When Br3Ge2I3Rb2 (No. 8) is calculated with GGA-PBEsol, the conventional cell volume is 739.8 Å³ and the number of formula units Z is 2.
When AlGeLiO6Si (No. 3) is calculated with SevenNet-0 (machine-learned potential), the conventional cell volume is 142.4 Å³, the number of formula units Z is 1 and the volume per atom is 14.24 Å³.
We ran GGA-PBEsol on Co2Ga2Ir2MnZn (No. 99) and found that its conventional cell volume (Z = 1) is 99.23 Å³.
When In (R-3m) is calculated with r2SCAN meta-GGA, the conventional cell volume (hexagonal axes, 9 atoms) is 237.1 Å³ and the volume per atom is 26.35 Å³.
We ran r2SCAN meta-GGA on CoSbTe (P21/c) and found that its conventional cell volume (12 atoms) is 251.0 Å³ and its volume per atom is 20.92 Å³.
When HfLu3N4 (No. 221) is calculated with r2SCAN meta-GGA, the conventional cell volume is 101.5 Å³ and the number of atoms in the cell is 8.
We ran EAM (force field) on AuAg (Pm-3m) and found that its conventional cell volume (2 atoms) is 34.32 Å³.
When ThCr2Si2-type As2Rh2Sr is calculated with SevenNet-0 (machine-learned potential), the conventional cell volume (Z = 2) is 207.6 Å³.
We ran r2SCAN meta-GGA on RuB (P-6m2) and found that its conventional cell volume (2 atoms) is 20.11 Å³ and its volume per atom is 10.05 Å³.
We ran r2SCAN meta-GGA on double perovskite Ba2O6ScTa and found that its conventional cell volume is 558.8 Å³, its number of atoms in the cell is 40 and its volume per atom is 13.97 Å³.
We ran HSE06 hybrid DFT on In3N2PSc6 (No. 12) and found that its conventional cell volume (24 atoms) is 446.3 Å³.
We ran r2SCAN meta-GGA on Li3VO4 (Pmn21) and found that its conventional cell volume (16 atoms) is 168.2 Å³.